Computed values

At the DFT-r2SCAN level, triclinic Mo₁₂NbV₆ (P1̄, triclinic) shows an E_hull of 23 meV per atom, an atomisation energy per atom of 5.48 eV per atom, a density of states at the Fermi level of 0.54 per eV per atom, a bare Sommerfeld coefficient of 23.9 mJ/(mol K²) and a D_calc of 9.06 g/cm^3. At the DFT-r2SCAN level, orthorhombic Au₂Ca₈Rh₃ (Cmmm, orthorhombic) shows an E_hull of 57 meV per atom, an atomisation energy per atom of 3.53 eV per atom, a density of states at the Fermi level of 0.31 per eV per atom, a bare Sommerfeld coefficient of 9.6 mJ/(mol K²), a D_calc of 4.95 g/cm^3 and a formation energy per atom including spin-orbit coupling of -0.464 eV per atom. According to DFT-r2SCAN, Sr8PdPtAu2 (P2/m) has an E_hull of 9 meV per atom, an atomisation energy per atom of 3.17 eV per atom, a density of states at the Fermi level of 0.48 per eV per atom, a bare Sommerfeld coefficient of 13.7 mJ/(mol K²), a D_calc of 4.83 g/cm^3 and a formation energy per atom including spin-orbit coupling of -0.571 eV per atom. According to DFT-r2SCAN, Mn5Ir (Cmmm) has an E_hull of 12 meV per atom, an atomisation energy per atom of 4.11 eV per atom, a density of states at the Fermi level of 0.40 per eV per atom, a bare Sommerfeld coefficient of 5.64 mJ/(mol K²), a D_calc of 9.20 g/cm^3 and a formation energy per atom including spin-orbit coupling of -0.228 eV per atom. According to DFT-r2SCAN, monoclinic BaCu₃Zn₉ (C2/m, monoclinic) has an E_hull of 99 meV per atom, an atomisation energy per atom of 2.17 eV per atom, a density of states at the Fermi level of 0.39 per eV per atom, a bare Sommerfeld coefficient of 12.0 mJ/(mol K²) and a D_calc of 7.38 g/cm^3. According to r²SCAN+rVV10, CsAgPuSeS2 (P21/m) has an E_hull of 23 meV per atom, an atomisation energy per atom of 4.13 eV per atom, a density of states at the Fermi level of 0.27 per eV per atom, a bare Sommerfeld coefficient of 3.78 mJ/(mol K²), a D_calc of 5.99 g/cm^3 and a formation energy per atom including spin-orbit coupling of -1.395 eV per atom. According to DFT-r2SCAN, orthorhombic B₄La₂Rh₄Ru (Fmmm, orthorhombic) has an E_hull of 0.0 meV per atom, an atomisation energy per atom of 6.26 eV per atom, a density of states at the Fermi level of 0.15 per eV per atom, a bare Sommerfeld coefficient of 3.7 mJ/(mol K²) and a D_calc of 8.85 g/cm^3. At the DFT-r2SCAN level, orthorhombic PdZn₃Zr₃ (Imm2, orthorhombic) shows an E_hull of 79 meV per atom, an atomisation energy per atom of 4.02 eV per atom, a density of states at the Fermi level of 0.73 per eV per atom, a bare Sommerfeld coefficient of 12.11 mJ/(mol K²) and a D_calc of 7.53 g/cm^3. According to DFT-r2SCAN, tetragonal NiRh₂Y₃ (P4/mmm, tetragonal) has an E_hull of 24 meV per atom, an atomisation energy per atom of 5.33 eV per atom, a density of states at the Fermi level of 0.53 per eV per atom, a bare Sommerfeld coefficient of 7.44 mJ/(mol K²) and a D_calc of 7.47 g/cm^3. According to DFT-r2SCAN, orthorhombic B₄MoRu₂ (Immm, orthorhombic) has an E_hull of 90 meV per atom, an atomisation energy per atom of 6.46 eV per atom, a density of states at the Fermi level of 0.47 per eV per atom, a bare Sommerfeld coefficient of 7.77 mJ/(mol K²) and a D_calc of 8.77 g/cm^3. According to DFT-r2SCAN, AuIn (Cmcm) has an E_hull of 7 meV per atom, an atomisation energy per atom of 3.18 eV per atom, a density of states at the Fermi level of 0.29 per eV per atom, a bare Sommerfeld coefficient of 1.36 mJ/(mol K²), a D_calc of 12.28 g/cm^3 and a formation energy per atom including spin-orbit coupling of -0.278 eV per atom. Measurements on AuIn (phase not stated) find a formation enthalpy of -10.8 kcal/mol (298.15 K). According to DFT-r2SCAN, MgCu3Al2 (P4/mmm) has an E_hull of 65 meV per atom, an atomisation energy per atom of 3.61 eV per atom, a density of states at the Fermi level of 0.23 per eV per atom, a bare Sommerfeld coefficient of 3.24 mJ/(mol K²) and a D_calc of 5.47 g/cm^3. According to DFT-r2SCAN, La2RhZn (P21/m) has an E_hull of 21 meV per atom, an atomisation energy per atom of 4.26 eV per atom, a density of states at the Fermi level of 0.70 per eV per atom, a bare Sommerfeld coefficient of 6.60 mJ/(mol K²) and a D_calc of 7.16 g/cm^3. At the DFT-r2SCAN level, triclinic Pd₁₃Te₂ (P1̄, triclinic) shows an E_hull of 19 meV per atom, an atomisation energy per atom of 4.00 eV per atom, a density of states at the Fermi level of 0.66 per eV per atom, a bare Sommerfeld coefficient of 23.4 mJ/(mol K²), a D_calc of 11.44 g/cm^3 and a formation energy per atom including spin-orbit coupling of -0.142 eV per atom. According to DFT-r2SCAN, tetragonal ordered Mg₀.₇₅Zn₀.₂₅Au (P4/mmm, tetragonal) has an E_hull of 4 meV per atom, an atomisation energy per atom of 3.05 eV per atom, a density of states at the Fermi level of 0.25 per eV per atom, a bare Sommerfeld coefficient of 1.18 mJ/(mol K²), a D_calc of 11.31 g/cm^3 and a formation energy per atom including spin-orbit coupling of -0.522 eV per atom. According to DFT-r2SCAN, tetragonal Fe₃Mn (P4/mmm, tetragonal) has an E_hull of 79 meV per atom, an atomisation energy per atom of 4.23 eV per atom, a density of states at the Fermi level of 0.74 per eV per atom, a bare Sommerfeld coefficient of 7.00 mJ/(mol K²) and a D_calc of 7.61 g/cm^3. At the DFT-r2SCAN level, tetragonal AuOTi₂Zr (P4/mmm, tetragonal) shows an E_hull of 31 meV per atom, an atomisation energy per atom of 5.66 eV per atom, a density of states at the Fermi level of 0.40 per eV per atom, a bare Sommerfeld coefficient of 4.75 mJ/(mol K²), a D_calc of 8.70 g/cm^3 and a formation energy per atom including spin-orbit coupling of -1.421 eV per atom. At the DFT-r2SCAN level, monoclinic Ga₈Pd₂Pt (C2/m, monoclinic) shows an E_hull of 63 meV per atom, an atomisation energy per atom of 3.69 eV per atom, a density of states at the Fermi level of 0.22 per eV per atom, a bare Sommerfeld coefficient of 5.7 mJ/(mol K²), a D_calc of 8.86 g/cm^3 and a formation energy per atom including spin-orbit coupling of -0.359 eV per atom. According to DFT-r2SCAN, orthorhombic IrNi₂Sr (Pmmn, orthorhombic) has an E_hull of 44 meV per atom, an atomisation energy per atom of 4.69 eV per atom, a density of states at the Fermi level of 0.60 per eV per atom, a bare Sommerfeld coefficient of 5.64 mJ/(mol K²), a D_calc of 8.46 g/cm^3 and a formation energy per atom including spin-orbit coupling of -0.141 eV per atom. According to r²SCAN+rVV10, tetragonal Cu₃InTe₄ (P4̄m2, tetragonal) has an E_hull of 36 meV per atom, an atomisation energy per atom of 3.30 eV per atom, a density of states at the Fermi level of 0.44 per eV per atom, a bare Sommerfeld coefficient of 8.32 mJ/(mol K²), a D_calc of 6.26 g/cm^3 and a formation energy per atom including spin-orbit coupling of -0.162 eV per atom. At the DFT-r2SCAN level, cubic Cu₄GeMg (F4̄3m, cubic) shows an E_hull of 73 meV per atom, an atomisation energy per atom of 3.56 eV per atom, a density of states at the Fermi level of 0.13 per eV per atom, a bare Sommerfeld coefficient of 1.86 mJ/(mol K²) and a D_calc of 7.21 g/cm^3. At the DFT-r2SCAN level, tetragonal GaIn₂Ti₅ (I4/mmm, tetragonal) shows an E_hull of 35 meV per atom, an atomisation energy per atom of 4.17 eV per atom, a density of states at the Fermi level of 0.77 per eV per atom, a bare Sommerfeld coefficient of 14.48 mJ/(mol K²) and a D_calc of 6.28 g/cm^3. According to DFT-r2SCAN, orthorhombic AsPb₂Pd₃ (Cmc2₁, orthorhombic) has an E_hull of 0.0 meV per atom, an atomisation energy per atom of 3.82 eV per atom, a density of states at the Fermi level of 0.30 per eV per atom, a bare Sommerfeld coefficient of 4.20 mJ/(mol K²), a D_calc of 11.11 g/cm^3 and a formation energy per atom including spin-orbit coupling of -0.334 eV per atom. According to DFT-r2SCAN, hexagonal Co₃FeZr₂ (P6₃/mmc, hexagonal) has an E_hull of 64 meV per atom, an atomisation energy per atom of 5.26 eV per atom, a density of states at the Fermi level of 0.75 per eV per atom, a bare Sommerfeld coefficient of 10.62 mJ/(mol K²) and a D_calc of 8.08 g/cm^3. At the DFT-r2SCAN level, orthorhombic Ru₂ScTa (Pmma, orthorhombic) shows an E_hull of 23 meV per atom, an atomisation energy per atom of 6.80 eV per atom, a density of states at the Fermi level of 0.22 per eV per atom, a bare Sommerfeld coefficient of 2.08 mJ/(mol K²), a D_calc of 11.1 g/cm^3 and a formation energy per atom including spin-orbit coupling of -0.661 eV per atom. At the DFT-r2SCAN level, triclinic ordered AmSe₁.₇₅S₀.₂₅ (P1, triclinic) shows an E_hull of 4 meV per atom, an atomisation energy per atom of 4.06 eV per atom, a density of states at the Fermi level of 0.98 per eV per atom, a bare Sommerfeld coefficient of 6.90 mJ/(mol K²), a D_calc of 9.01 g/cm^3 and a formation energy per atom including spin-orbit coupling of -1.601 eV per atom. According to DFT-r2SCAN, tetragonal Mg₂PdZn₅ (I4/mmm, tetragonal) has an E_hull of 112 meV per atom, an atomisation energy per atom of 2.06 eV per atom, a density of states at the Fermi level of 0.29 per eV per atom, a bare Sommerfeld coefficient of 5.52 mJ/(mol K²) and a D_calc of 6.57 g/cm^3. At the DFT-r2SCAN level, tetragonal Mo₂Ta₃Ti (P4/mmm, tetragonal) shows an E_hull of 42 meV per atom, an atomisation energy per atom of 6.74 eV per atom, a density of states at the Fermi level of 1.04 per eV per atom, a bare Sommerfeld coefficient of 14.64 mJ/(mol K²), a D_calc of 12.77 g/cm^3 and a formation energy per atom including spin-orbit coupling of -0.117 eV per atom. According to r²SCAN+rVV10, orthorhombic CuPSbSr₂ (Cmc2₁, orthorhombic) has an E_hull of 93 meV per atom, an atomisation energy per atom of 3.82 eV per atom, a density of states at the Fermi level of 0.36 per eV per atom, a bare Sommerfeld coefficient of 4.25 mJ/(mol K²), a D_calc of 4.77 g/cm^3 and a formation energy per atom including spin-orbit coupling of -0.952 eV per atom. According to DFT-r2SCAN, tetragonal Sc₈Sn (I4/mmm, tetragonal) has an E_hull of 66 meV per atom, an atomisation energy per atom of 4.10 eV per atom, a density of states at the Fermi level of 1.19 per eV per atom, a bare Sommerfeld coefficient of 25.29 mJ/(mol K²), a D_calc of 3.64 g/cm^3 and a formation energy per atom including spin-orbit coupling of -0.161 eV per atom. According to DFT-r2SCAN, tetragonal Sc₅TeZn₂ (I4/mcm, tetragonal) has an E_hull of 23 meV per atom, an atomisation energy per atom of 3.71 eV per atom, a density of states at the Fermi level of 0.59 per eV per atom, a bare Sommerfeld coefficient of 11.20 mJ/(mol K²), a D_calc of 4.72 g/cm^3 and a formation energy per atom including spin-orbit coupling of -0.534 eV per atom. At the DFT-r2SCAN level, monoclinic GeLa₂Rh₂ (C2/c, monoclinic) shows an E_hull of 40 meV per atom, an atomisation energy per atom of 5.41 eV per atom, a density of states at the Fermi level of 0.69 per eV per atom, a bare Sommerfeld coefficient of 8.10 mJ/(mol K²) and a D_calc of 8.46 g/cm^3.